First-principles data

La7Ru2Ag2 (space group Cmmm) / r2SCAN / real part ε1 of the complex permittivity for 633 nm light: 0.60 / imaginary part of the dielectric function at 633 nm: 18
CoPt (space group C2/m) / r2SCAN / real part ε1 of the complex permittivity for 633 nm light: -13 / imaginary part of the dielectric function at 633 nm: 28
Sc4AuS2 (space group Cmcm) / r2SCAN / real part ε1 of the complex permittivity for 633 nm light: -1.2 / imaginary part of the dielectric function at 633 nm: 11
La2PtAuZn4 (space group Amm2) / r2SCAN / real part ε1 of the complex permittivity for 633 nm light: -0.72 / imaginary part of the dielectric function at 633 nm: 20